Calculated properties

OsRbH₂Br₈ (P1̄)
functional: r2SCAN+rVV10
energy above hull: 8 meV/atom
cohesive energy: 2.70 eV/atom
density: 4.67 g/cm³
formation energy with spin-orbit coupling: -0.541 eV/atom

gallium metaphosphate (P2₁/c)
functional: DFT-r2SCAN
energy above hull: 0.0 meV/atom
cohesive energy: 5.26 eV/atom
density: 2.70 g/cm³

Ac₅KSe₈ (I4̄)
functional: r2SCAN+rVV10
energy above hull: 0.0 meV/atom
cohesive energy: 5.31 eV/atom
density: 7.26 g/cm³
formation energy with spin-orbit coupling: -2.326 eV/atom

Hg₂AsO₄F (C2/c)
functional: DFT-r2SCAN
energy above hull: 0.0 meV/atom
cohesive energy: 3.09 eV/atom
density: 7.54 g/cm³
formation energy with spin-orbit coupling: -1.070 eV/atom

PuNpKCl₆ (P3̄1c)
functional: r2SCAN+rVV10
energy above hull: 93 meV/atom
cohesive energy: 4.28 eV/atom
density: 4.18 g/cm³
formation energy with spin-orbit coupling: -2.285 eV/atom

Li3SbO4 (P2/c)
functional: DFT-r2SCAN
energy above hull: 0.0 meV/atom
cohesive energy: 4.35 eV/atom
density: 4.55 g/cm³
formation energy with spin-orbit coupling: -2.017 eV/atom

Ti₂CrNaO₆ (C2/c)
functional: r2SCAN+U
energy above hull: 43 meV/atom
density: 3.59 g/cm³

Rb3HgGe2Br9 (P-3m1)
functional: r2SCAN+rVV10
energy above hull: 35 meV/atom
cohesive energy: 2.79 eV/atom
density: 4.46 g/cm³
formation energy with spin-orbit coupling: -1.140 eV/atom

Ac₂YLaO₆ (P2₁/c)
functional: DFT-r2SCAN
energy above hull: 41 meV/atom
cohesive energy: 6.87 eV/atom
density: 7.57 g/cm³
formation energy with spin-orbit coupling: -3.651 eV/atom

Al₂MgTe₄ (R3̄m)
functional: r2SCAN+rVV10
energy above hull: 32 meV/atom
cohesive energy: 3.42 eV/atom
density: 4.51 g/cm³
formation energy with spin-orbit coupling: -0.646 eV/atom

WAcTmO₆ (P312)
functional: DFT-r2SCAN
remark: 4f levels left out
energy above hull: 65 meV/atom
density: 8.20 g/cm³

Bi₂Sr₄O (P2₁/m)
functional: r2SCAN+rVV10
energy above hull: 85 meV/atom
cohesive energy: 3.90 eV/atom
density: 5.49 g/cm³
formation energy with spin-orbit coupling: -1.639 eV/atom